DFT results

Within r2SCAN+rVV10 shifted to the HSE06 gap, BiSbI6 (C2) is found to have a computed onset above band gap of 0.04 eV, an onset of direct absorption at 10 per μm of 2.87 eV, a direct absorption at 589 nm of 0.00 per μm and an efficiency of an ideal solar cell 0.5 μm thick by direct absorption of 9.5 %. Within r2SCAN+DMFT at 600 K with a fixed double counting, Ti2Mn3Ga (P6_3/mmc) (double counting: fixed, bands: r2scan, kelvin: 600) is found to have a magnetic ions' share of the states at the poorer edge of the gap by DMFT, taken as 0 if there is no gap or a wide band sets it of 0.00 %. Within HSE06, Y on Al's site next to a vacancy of O in alpha-Al2O3 (R-3c) is found to have a binding energy (positive if they attract) (Fermi level at mid-gap) of 1.07 eV, a binding energy (positive if they attract) (Fermi level at the conduction band's bottom) of 1.83 eV and a binding energy (positive if they attract) (between neutral defects) of 0.83 eV. Within r2SCAN+rVV10, cubic platinum (100)/cubic boron nitride (110) (remark: this method failed a lab check: work of separation) is found to have a work of separation of 1.99 J/m². Within r2SCAN+rVV10, Ra3SeS2 (P-3m1) is found to have a field gradient Vzz (Se) of 0.96 ×10²¹ V/m², a field gradient's asymmetry (Se) of 0.00, a field gradient Vzz (S) of -0.184 ×10²¹ V/m², a field gradient's asymmetry (S) of 0.00, a quadrupole coupling size (S) of 0.308 MHz and a highest NQR line (S) of 0.154 MHz. Ga2Te3 (gallium(III) telluride) (Imm2) (T = 300 K) was studied in r2SCAN+rVV10, where its median speed (heat carriers along the best direction) equals 1.4 km/s and its median lifetime (heat carriers along the best direction) equals 14 ps. CaMg2NSb (P4/mmm) was studied in HSE06, where its lattice constant a equals 4.386 Å, its lattice constant c equals 4.814 Å, its density equals 4.024 g/cm³ and its mean distance to the nearest neighbour equals 2.418 Å. SrCu2GeSe4 (Ama2) was studied in r²SCAN, where its mean phonon frequency (Sr) equals 95 cm-1, its mean phonon frequency (Cu) equals 115 cm-1, its mean phonon frequency (Ge) equals 198 cm-1 and its mean phonon frequency (Se) equals 145 cm-1. K2BeF4 (potassium tetrafluoroberyllate) (Pnma) was studied in r²SCAN, where its computed band gap equals 8.12 eV. Pb2Cd2S3Se (R-3m) was studied in PET-OMAD-S (machine-learned potential), where its lowest optical phonon at the zone centre (negative if imaginary) equals 41.38 cm⁻¹. La3Fe2O10 (C2/m) was studied in r2SCAN+U, where its bulk modulus equals 124 GPa. Within DD-RSH-CAM, fergusonite yttrium niobate (C2/c) is found to have a computed band gap of 6.52 eV. When YNbO4 (C2/c) is measured, the band gap is 4.1 eV. K2NbOF5 (I4) was studied in r²SCAN, where its energy above hull equals 48 meV/atom, its cohesive energy equals 4.93 eV/atom and its density equals 2.99 g/cm³. Ca2GaTaO6 (P2_1/c) (T = 300 K) was studied in r²SCAN, where its lattice thermal conductivity within one 100 nm grain (a) equals 4.2 W/(m K), its lattice thermal conductivity within one 100 nm grain (b) equals 4.0 W/(m K) and its lattice thermal conductivity within one 100 nm grain (c) equals 4.2 W/(m K). Within r²SCAN, Y5Zn4Ga (P4/mmm) is found to have a field gradient Vzz (Ga) of -2.99 ×10²¹ V/m², a field gradient's asymmetry (Ga) of 0.00, a quadrupole coupling size (Ga) of 12.4 MHz and a highest NQR line (Ga) of 6.19 MHz. Within r2SCAN with HSE06 band edges, Cl on O's site in Lu2Si2O7 (C2/m) (site 8j at 0.24 0.15 0.22) is found to have a transition level above valence band (+1/-1) of 4.91 eV and a transition level below conduction band (+1/-1) of 1.63 eV.